Q: What does HSE12s+SOC give for LaGaOS2 (space group Pbcm)?
A: The cell volume per atom is 18.4 Å^3/atom.

Q: What does r²SCAN give for CaGdAlO4 (space group I4mm)?
A: The shear modulus G is 111 GPa and the modulus of elasticity is 276 GPa.

Q: What does r²SCAN give for Rh5CuZn2B2 (space group P4/mbm)?
A: The V_zz(Cu) is -0.64 ×10²¹ V/m², the (V_xx − V_yy)/V_zz at the Cu site is 0.00, the magnitude of e²qQ/h at the Cu site is 3.38 MHz, the highest zero-field quadrupole resonance frequency of the Cu nuclei is 1.69 MHz, the V_zz(Zn) is -1.33 ×10²¹ V/m² and the (V_xx − V_yy)/V_zz at the Zn site is 0.63.

Task: estimate the r2SCAN+U result for Ca2MnF6 (space group P42/mnm).
Answer: cell volume per atom 14.9 Å^3/atom

Task: estimate the r²SCAN result for La2Pt4CuGe3 (space group P-4m2).
Answer: calculated density 11.6 g/cm³

Q: What does r²SCAN give for Fe3Co2Pt4 (space group C2/m)?
A: The net spin moment is 1.62 μB/atom.

Task: estimate the r²SCAN result for Ca2GaSn (space group Amm2).
Answer: shear modulus G 31.5 GPa, modulus of elasticity 75.8 GPa, lateral contraction ratio ν 0.20, calculated density 3.93 g/cm³, inverse volume compressibility 42.1 GPa and Ranganathan–Ostoja-Starzewski anisotropy index 0.27

Task: estimate the r²SCAN result for Hf2PdNiSi2 (space group R3m).
Answer: bulk elastic modulus 160 GPa